formula  space group  case  theory  remark  result  observed
rubidium disulfide (Rb<sub>2</sub>S<sub>2</sub>)  P-62m  p-type transport  r²SCAN with spin–orbit coupling  -  Seebeck coefficient at 900 K (doping 1e+18 per cm³) 854 μV/K; Seebeck coefficient at 900 K (doping 1e+19 per cm³) 656 μV/K; Seebeck coefficient at 900 K (doping 1e+20 per cm³) 457 μV/K; Seebeck coefficient at 900 K (doping 1e+21 per cm³) 259 μV/K  -
Ca in contact with BAs(001)  -  -  r2SCAN  -  interface energy -2.12 J/m²  -
κ-Co<sub>3</sub>AlC  -  -  r²SCAN with spin–orbit coupling  -  orbital moments (spins along a, Co) 0.014 μB  -
IrGe  F-43m  -  PBEsol  -  calculated band gap 0.00 eV  IrGe (B13, MnP type, Pnma): band gap = 0 eV (a metal, no gap)
Zr<sub>3</sub>Co<sub>2</sub>Cu<sub>3</sub>  P-62m  -  r2SCAN  -  shear modulus 50.4 GPa; Young's modulus 134 GPa; Poisson ratio 0.33; density 7.71 g/cm³; hydrostatic bulk modulus 130 GPa; universal anisotropy index 0.37  -
Mn<sub>5</sub>PtAs<sub>2</sub>  I4/mcm  -  r²SCAN+rVV10  -  largest atomic moment 3.95 μB; magnetisation 0.00 T; size of the spin polarisation at Fermi level 0.00 %; lead of parallel spins over the best other order -93 meV per magnetic atom  -
zinc-blende GaAs  F-43m  As on Ga's site next to Cu on Ga's site  HSE06  at or just beyond a band edge in HSE06  transition level above valence band (-1/-2) 1.38 eV; transition level below conduction band (-1/-2) -0.03 eV  -
LaAgZn<sub>11</sub>  C2/m  -  r2SCAN  -  colour CIELAB (L*) 88; colour CIELAB (a*) -2; colour CIELAB (b*) 0.00; colour CIELAB (C*) 2  -
strontium dodecahydro-closo-dodecaborate (SrB<sub>12</sub>H<sub>12</sub>)  P31c  -  r2SCAN  -  strongest Raman line 2609 cm-1; strongest Raman line percent of area 24; strongest Raman line efficiency 250 ×10⁻⁹ per cm per sr; total Raman efficiency 1000 ×10⁻⁹ per cm per sr; mean electronic permittivity 2.95  -
Th<sub>4</sub>ZnGa<sub>3</sub>  Amm2  (001) facet  r2SCAN  -  surface energy 0.99 J/m²  -
gallium nitride (GaN)  -  Ar interstitial defect  r²SCAN with HSE06 band edges  -  transition level above valence band (+2/+1) 0.36 eV; transition level below conduction band (+2/+1) 2.84 eV  -
BaAsF  Cmcm  p-type transport  HSE06 with spin–orbit coupling  -  highest power factor over relaxation time (300 K) 1.2 ×10¹⁰ W/(m K² s); highest power factor over relaxation time (900 K) 0.00082 ×10¹⁰ W/(m K² s)  -
TiSn<sub>2</sub>As<sub>4</sub>  P-3m1  -  r²SCAN+rVV10  -  density 5.42 g/cm³; energy above competing phases 115 meV/atom; cohesive energy 3.69 eV/atom; states at Fermi level 0.17 per eV per atom  -
TiTcO<sub>4</sub>  C2/m  -  r²SCAN+U  -  volume 10.7 Å³ per atom  -
P4mm BaTiO3(100) on I-42d ZnGeAs2(100), fit 2  -  -  r²SCAN+rVV10  -  shortest distance across 1.77 Å  -
Sr<sub>4</sub>Mg<sub>3</sub>Ir<sub>2</sub>  C2/m  -  r2SCAN  -  colour CIELAB (L*) 74; colour CIELAB (a*) 3; colour CIELAB (b*) 5; colour CIELAB (C*) 6  -
Mn<sub>3</sub>Ag<sub>0.25</sub>Cu<sub>0.75</sub>N  Pm-3m  statistically disordered mixed crystal  r2SCAN  -  mixing energy 1.5 meV/atom; interaction parameter 0.039 eV per shared site; net spin moment 2.15 μB/atom; density 6.79 g/cm³; volume above Vegard's law 0.0 %  -
VPtGa  P2<sub>1</sub>/m  -  r2SCAN  -  resistivity times mean free path along worst axis 24.7 ×10⁻¹⁶ Ω m²  -
Li<sub>3</sub>NbSeTe<sub>3</sub>  R3m  -  HSE06  -  calculated smallest direct gap 2.716 eV; hole mass (harmonic mean over directions) 1.065 m_e  -
Ca2HfRuO6  Cc  -  r2SCAN  -  lead of the best altermagnetic order over the best other -47.4 meV per magnetic atom  -
HfTi<sub>2</sub>N<sub>3</sub>  P6<sub>3</sub>/mmc  -  r2SCAN  -  formation energy -1.89 eV per atom  -
MgTi<sub>2</sub>Pt<sub>2</sub>  P4/mbm  (100) facet, film 11.3 angstroms in thickness  r2SCAN  -  work function 4.07 eV  -
C<sub>8</sub>H<sub>7</sub>N<sub>9</sub>O<sub>8</sub>  P-1  -  r²SCAN+rVV10 shifted to the HSE06 gap  -  refractive index at 589 nm (at 55° from b) 1.68; refractive index at 589 nm (at 19° from a) 1.87; refractive index at 589 nm (at 38° from b) 1.97  -
Bi<sub>3</sub>SnO<sub>7</sub>  C222<sub>1</sub>  -  r²SCAN shifted to the HSE06 gap  -  calculated onset above band gap 0.07 eV; onset of direct absorption at 10 per μm 0.76 eV; direct absorption at 589 nm 9.6 per μm; efficiency of an ideal solar cell 0.5 μm thick by direct absorption 21.3 %  -